Computed values

crystal	space group	theory	transverse speed of sound in a polycrystal [km/s]	elastic Debye temperature [K]
NaLi3Br4	Pm-3m	PET-OMAD-S (machine-learned potential)	2.203	261.3